DFT results

* Mg3InAs3 (space group C2221): r²SCAN net moment 0.00 μB/formula unit
* hexagonal Ba-Pt compound BaPt (space group P6$_{3}$/mmc): r²SCAN+rVV10 net moment 0.00 μB/formula unit
* hexagonal Co$_{6}$Sn$_{4}$C (cobalt tin carbide) (space group P6$_{3}$/mmc): GGA-PBE net moment 0.00 μB/formula unit
* orthorhombic Ca$_{2}$NiAlO$_{5}$ (calcium nickel aluminum oxide) (space group Ima2): r²SCAN net moment 1.00 μB/formula unit